Compound; Space group; Functional; Remark; Mixing enthalpy with respect to Fm3̄m Ba₂CdIn and Fm3̄m Ba₂NaIn [meV per atom]
Ba₆CdIn₃Na₂; Immm; BEEF-vdW; doubtful: it includes the strain energy of another functional's geometry; -5.343